Formula, Symmetry, System, Functional, Remark, Result
orthorhombic Sr₂SnTe₃Se, Ama2, -, PBEsol0+SOC, -, theoretical band-gap energy 2.4 eV
cubic La₄AuAl₁₂, Im3̄m, -, r2SCAN, -, C11 139 GPa; C12 40.9 GPa; C44 57.8 GPa
monoclinic CaMg₂Ga₂N₄, Cm, -, r2SCAN, -, hull distance 14 meV atom⁻¹; cohesive energy (E_coh) 4.20 eV/atom; calculated density 4.20 g/cm³
monoclinic Ba₅WN₅, C2/m, -, r2SCAN+rVV10, -, theoretical band-gap energy 0.3 eV
hexagonal TbAuGe, P6₃mc, -, r2SCAN, -, average partial charge on terbium by Bader partitioning 1.67 e; average partial charge on gold by Bader partitioning -1.17 e; average partial charge on germanium by Bader partitioning -0.50 e
tetragonal NbF₄, I4/mmm, -, HSE06, -, theoretical E_g (1L) 2.91 eV
hexagonal Ti₂TaB₆, P6/mmm, -, r2SCAN, -, Fermi-level DOS projected onto Ti 3d orbitals (per eV per Ti atom) 0.58; Fermi-level DOS projected onto Ta 5d orbitals (per eV per Ta atom) 0.39; Fermi-level DOS projected onto B 2p orbitals (per eV per B atom) 0.057
VMnGe, Pnma, -, r2SCAN, -, E_f -0.3 eV/atom
monoclinic AgCuSb₂Se₄, C2, -, r2SCAN+rVV10, -, C46 1.7 GPa
Eu3Sc2Sb3O14, Cm, -, r2SCAN, -, magnetic polarization J 0.81 T; DOS spin polarization at E_F 98 %
Ni3Sn-type Ni₃In, -, -, MACE-MPA-0 (machine-learned potential), -, volume per atom 13 Å³/atom
ErCoB, Pnma, -, r2SCAN, -, volume per atom 14 Å³/atom
amorphous Zn65Ge25W10 oxide, -, -, r2SCAN+rVV10, a learned potential made the glass, isochoric specific heat capacity from harmonic phonons at 100 K 0.216 kJ/(kg K); isochoric specific heat capacity from harmonic phonons at 150 K 0.303 kJ/(kg K); isochoric specific heat capacity from harmonic phonons at 200 K 0.368 kJ/(kg K); isochoric specific heat capacity from harmonic phonons at 250 K 0.417 kJ/(kg K); isochoric specific heat capacity from harmonic phonons at 300 K 0.454 kJ/(kg K); isochoric specific heat capacity from harmonic phonons at 400 K 0.503 kJ/(kg K)
cubic BaSrSi, F4̄3m, -, PBEsol, -, volume per atom 38 Å³/atom
monoclinic FrAgPS₃, C2/m, -, r2SCAN+rVV10, -, hole eff. mass (b direction) 1.1 m0; effective hole mass 12° away from the [101̄] direction 2.6 m0; effective hole mass 16° away from the [101] direction 7.9 m0
cubic TiNbVAl, F4̄3m, -, r2SCAN, -, C11 185 GPa; C12 103 GPa; C44 93.5 GPa
tetragonal Nb₅Mo₄Au, P4/mmm, -, r2SCAN, "metallic, and in good metals electrons carry most of the heat", K/G 3.48; longitudinal wave velocity 5.36 km/s; sound velocity v_T (shear mode) 2.44 km/s; average sound velocity 2.75 km/s; Debye temperature T_D 319 K; theoretical minimum κ_L 0.86 W/m·K
orthorhombic MnPdS₄, Imma, -, HSE06, -, theoretical smallest direct gap 0.75 eV
rhombohedral NaN₃, R3̄m, -, GW (G₀W₀@HSE06), -, theoretical band-gap energy 8.3 eV
orthorhombic ErMnGe, Pnma, -, r2SCAN, -, real permittivity ε′ at 633 nm 4.1; imaginary part of the dielectric function at 633 nm 14
trigonal MgAgCl₃, P3̄1m, -, LDA, doubtful: it includes the strain energy of another functional's geometry, energy difference ΔE with respect to the R3̄ phase -2.04 meV atom⁻¹
Fe(C4H4N8)(SCN)2·2H2O, P-1, holes, r2SCAN + spin-orbit coupling, "The undoped crystal's own electrons and holes change the coefficient by 10 μV/K or more up to 10¹⁹ per cm³ at 600 K and up to 10²⁰ at 900 K, and the second set's often at heavier doping and lower temperature too. Those values hang on the gap, and on giving electrons and holes the same relaxation time. r2SCAN usually makes a gap too narrow; The holes are so heavy that they may hop rather than move in bands, which the calculation assumes", thermopower at 300 K for a doping level of 1e+18 cm⁻³ 740 μV/K; thermopower at 300 K for a doping level of 1e+19 cm⁻³ 542 μV/K; thermopower at 300 K for a doping level of 1e+20 cm⁻³ 343 μV/K; thermopower at 300 K for a doping level of 1e+21 cm⁻³ 138 μV/K
monoclinic Mg₃Hf₂ZrN₆, C2/m, "(101̄) facet, Mg₃Hf₂ZrN₆-terminated, with Mg₃Hf₂ZrN₆ beneath, from the bulk band edges", HSE06, -, surface EA 2.6 eV
SrNiRuB2, I-4m2, -, r2SCAN, -, d_NN(Ni–B) 2.04 Å; d_NN(Ru–B) 2.04 Å; d_NN(Sr–B) 3.24 Å